Computed values

MoRe2Ta (Fm-3m)
functional: DFT-r2SCAN
net magnetic moment per formula unit: 0.00 μB

Np2Rh9Ta (P-3m1)
functional: PBEsol+SOC
remark: another spin order may be lower
net magnetic moment per formula unit: 2.31 μB

Zn2CrN3 (Cmc21)
functional: DFT-r2SCAN
net magnetic moment per formula unit: 1.00 μB

Co7In (Fm-3m)
functional: DFT (LDA)
remark: another spin order may be lower
net magnetic moment per formula unit: 9.20 μB